Calculated properties

* As2 Ga3 P1 (P3m1, No. 156): PBE0@PBE calculated smallest direct gap 1.986 eV
* NaAgCu2O4 (C2/m): HSE calculated least direct gap 1.45 eV